Calculated properties

According to r2SCAN+rVV10 with HSE06 band edges, Cl_O in Bi3O2S3 (No. 139) (growth conditions most conducive to defect formation) (remark: further charges may be stable) has a formation energy at the VBM for charge state 0 of 2.25 eV.

According to r2SCAN with HSE06's shift, amorphous B-Si-Na-P-O (cation ratio B:Si:Na:P = 31:31:25:13) (remark: a learned potential made the glass) has a calculated Tauc optical gap of 6.878 eV and an index of refraction (n) for 633 nm light of 1.470.

According to r2SCAN meta-GGA, Ag2Zn3F8 (No. 12) has a Fröhlich polaron constant α of conduction electrons of 3.52, an electron polaron stabilization energy of 142 meV, an electron effective mass including polaronic renormalisation of 1.1 mₑ and a ⟨ħω_LO⟩ of 38 meV.

At the r2SCAN meta-GGA level, Sc2RuPt (P4/mmm) shows a density of states at the Fermi level of 0.25 per eV per atom.

According to BEEF-vdW, NiCu2 (I4/mmm) has a ΔHf of 0.02 eV/atom.

At the r2SCAN meta-GGA level, MgGa2TeO6 (No. 15) shows a max. polar LO freq. of 792 cm^-1.

At the r2SCAN meta-GGA level, Zr2Al3 (No. 43) shows a temperature coefficient of resistivity at 300 K of 0.38 % per K, an electrical resistivity at 77 K of 4.8 μΩ cm, a resistivity of a 8 nm nanowire along the most favorable of the three axes at 300 K of 38 μΩ cm, an electronic mean free path λ at T = 300 K weighted by contribution to the current of 6.0 nm, a Drude lifetime τD at T = 300 K of 14 fs and an electronic contribution to the thermal conductivity at 300 K (Wiedemann–Franz law) of 21 W m⁻¹ K⁻¹.

According to r2SCAN+rVV10, CsAtCl2 (No. 166) has an EFG Vzz (Cs) of 2.81 ×10²¹ V/m², an electric field gradient asymmetry η at the cesium nucleus of 0.00, a magnitude of the Cs quadrupole coupling constant of 0.233 MHz, a frequency of the uppermost Cs NQR line of 0.050 MHz, an EFG Vzz (At) of 396 ×10²¹ V/m² and an electric field gradient asymmetry η at the astatine nucleus of 0.00.

At the r2SCAN with spin–orbit coupling level, USb2O6 (No. 12) (remark: The undoped crystal's own electrons and holes change the coefficient by 10 μV/K or more up to 10¹⁸ per cm³ at 900 K, and the second set's often at heavier doping and lower temperature too. Those values hang on the gap, and on giving electrons and holes the same relaxation time. r2SCAN usually makes a gap too narrow. HSE06 gives these bands a gap of 2.43 eV) shows a Seebeck coefficient at zero doping and T = 900 K of 699 uV/K.

At the r2SCAN+rVV10 level, Sr9Bi3N2 (P-3m1) shows a lightness in the CIE L*a*b* color space of 59, a redness (a*) of -7, a colour coordinate b* of -13 and a C* of 15.

At the r2SCAN meta-GGA level, Hf2Ti4In3 (No. 12) shows a Fermi-level DOS including spin-orbit effects of 0.49 per eV per atom.

At the SCAN level, Mo2IrO6 (P-3m1) (at 2.5 GPa) (remark: not the ground state) shows a calculated bandgap of 0.00 eV.

At the r2SCAN meta-GGA level, AgRuO4 (I-4) shows a 11 component of the elastic stiffness tensor in Voigt notation of 36.4 GPa, a 12 component of the elastic stiffness tensor in Voigt notation of -1.2 GPa, a 13 component of the elastic stiffness tensor in Voigt notation of 10.7 GPa, a 33 component of the elastic stiffness tensor in Voigt notation of 16.3 GPa, a 44 component of the elastic stiffness tensor in Voigt notation of 7.3 GPa and a 66 component of the elastic stiffness tensor in Voigt notation of 4.6 GPa.

According to DD-RSH-CAM, N_O in BaZn3Sn4O12 (No. 204) (remark: further charges may be stable) has a (0/2+) CTL above the VBM of 1.95 eV, a (0/2+) CTL below the CBM of 2.16 eV, a (−/0) CTL above the VBM of 3.13 eV and a (−/0) CTL below the CBM of 0.98 eV.

According to r2SCAN meta-GGA, SrMg3Zn2 (No. 12) has a ΔHf of -0.14 eV/atom.

According to r2SCAN meta-GGA, YCoBC (P4/nmm) has a small-sphere absorption in water over the 400–700 nm range of 19 μm²/μm³ and a small-sphere absorption in water over the 700–1350 nm range of 6.5 μm²/μm³.